DFT results

orthorhombic CsAu$_{4}$Sb$_{2}$ (space group Pbam) by r2SCAN+rVV10 -> cell volume V (14 atoms) 377.7 Å³
Cs3SI (space group Cmcm) by r2SCAN -> cell volume V 1049 Å³, number of formula units Z 4
orthorhombic BaFeSn (space group Pmma) by r2SCAN -> cell volume V (Z = 24) 2163 Å³
FePt6Ni (space group P4/mmm) by PBEsol -> cell volume V 112.9 Å³, number of atoms in the cell 8
Ga2Al4N3P3 (space group Cm) by HSE06 -> cell volume V (Z = 2) 360.5 Å³
trigonal ordered Sn$_{0.125}$Ge$_{0.875}$ (space group P3m1) by PBEsol -> cell volume V 193.7 Å³, number of atoms in the cell 8
tetragonal Rh$_{5}$IrAs$_{3}$ (space group I$\bar{4}$m2) by r2SCAN -> cell volume V 277.4 Å³, number of formula units Z 2
hexagonal Y$_{5}$In$_{3}$ (space group P6$_{3}$/mcm) by r2SCAN -> cell volume V 470.7 Å³, number of formula units Z 2
Ag4Hg3Sn2Se9 (space group P1) by r2SCAN+rVV10 -> cell volume V 496.6 Å³, number of atoms in the cell 18, volume per atom 27.59 Å³
hexagonal ZnSe by LDA -> cell volume V (4 atoms) 87.32 Å³
tetragonal ordered Sc$_{4}$ZrMg$_{0.5}$Zn$_{0.5}$ (space group I4/mmm) by PBEsol -> cell volume V 531.6 Å³, number of atoms in the cell 24
monoclinic AgZn$_{2}$GaTe$_{4}$ (space group Pm) by r2SCAN -> cell volume V (8 atoms) 238.5 Å³